At the r2SCAN meta-GGA level, NdCu4Al8 (I4/mmm, #139) shows a unit cell volume of 396.2 Å³, a number of formula units Z of 2 and a volume per atom of 15.24 Å³. At the DFT (PBEsol) level, Sn4HfZr3S12 (Pm) shows a volume of the unit cell of 460.9 Å³ and a number of atoms in the cell of 20. At the MACE-MPA-0+D3(BJ) (machine-learned potential) level, lead tetroxide (Pbam, #55) shows a unit-cell volume of 240.1 Å³, a number of atoms in the cell of 14 and a volume per atom of 17.15 Å³. At the HSE06 hybrid DFT level, Ca2CoO4 (Pnma, #62) shows a unit cell volume (28 atoms) of 406.3 Å³ and a volume per atom of 14.51 Å³.